| Compound | Space group | Theory | Result |
|---|---|---|---|
| tetragonal SrNbO3 | - | HSE06 | cell volume 259.4 Å³; number of formula units Z 4 |
| monoclinic BaSr3Au4Sn4 intermetallic | C2/m, monoclinic | SevenNet-l3i5 (machine-learned potential) | cell volume (24 atoms) 706.5 Å³ |
| orthorhombic BeCu2SiS4 | Aem2, orthorhombic | PBEsol | cell volume 522.0 Å³; number of formula units Z 4 |
| MgSb(BF4)2F3 | R3 | r²SCAN+rVV10 | cell volume (hexagonal axes, 45 atoms) 552.1 Å³ |
| trigonal titanium carbide (Ti3C2) | P-3m1, trigonal | r2SCAN | cell volume (5 atoms) 60.35 Å³; volume per atom 12.07 Å³ |
| β-strontium carbodiimide | - | AM05 | cell volume (hexagonal axes) 207.5 Å³; number of atoms in the cell 12; volume per atom 17.29 Å³ |
| tetragonal silver hexafluorotantalate | P42/mcm, tetragonal | r2SCAN | cell volume 235.4 Å³; number of formula units Z 2 |
| hexagonal yttrium monoaluminate | P63/mmc, hexagonal | RPBE | cell volume (10 atoms) 122.7 Å³ |